Calculated properties

HSEsol predicts that KMgAlSb2 (space group I-4m2) has a unit cell volume of 297.6 Å³ and a number of atoms in the cell of 10.

PBEsol predicts that In7Sn3 (space group C2/m) has a unit cell volume of 518.9 Å³ and a number of atoms in the cell of 20.

r²SCAN predicts that hexagonal BaLi2GeO4 (space group No. 185) has a unit-cell volume (Z = 6) of 642.2 Å³.

r2SCAN+rVV10 predicts that orthorhombic potassium thioantimonate has a unit cell volume (32 atoms) of 908.5 Å³.

r²SCAN predicts that tetragonal Ga8CuCoRh6 (space group No. 139) has a unit cell volume of 426.6 Å³ and a number of atoms in the cell of 32.

LDA gives Al2WO6 (space group P-31m) a cell volume of 82.55 Å³, a number of formula units Z of 1 and a volume per atom of 9.172 Å³.

PBEsol predicts that rhombohedral AlGaO3 (space group No. 148) has a cell volume V (hexagonal axes) of 274.5 Å³, a number of formula units Z of 6 and a volume per atom of 9.149 Å³.

PBEsol gives LiAlC (space group F-43m) (remark: doubtful) a conventional cell volume of 117.0 Å³ and a number of atoms in the cell of 12.

r²SCAN predicts that tetragonal actinium oxybromide (AcOBr) (space group No. 129) has a unit cell volume of 141.0 Å³ and a number of atoms in the cell of 6.

r2SCAN+rVV10 predicts that monoclinic AlPSe3 (space group No. 12) has a unit cell volume of 514.4 Å³ and a number of formula units Z of 4.

MACE-MPA-0 (machine-learned potential) gives NbMoN2 (space group P-3m1) a cell volume of 41.83 Å³ and a number of formula units Z of 1.

PET-OMat-S (machine-learned potential) predicts that trigonal Al2VTi3C2 (space group No. 156) has a unit cell volume (Z = 1) of 107.8 Å³.